Q: What does DFT-HSE06 give for Pb2MgTeO6 [R-3]?
A: The volume of the unit cell (hexagonal axes) is 381.9 Å³, the number of formula units Z is 3 and the volume per atom is 12.73 Å³.

Q: What does HISS give for Mg3PtCu2 [P4/mmm]?
A: The volume of the unit cell (6 atoms) is 94.02 Å³ and the volume per atom is 15.67 Å³.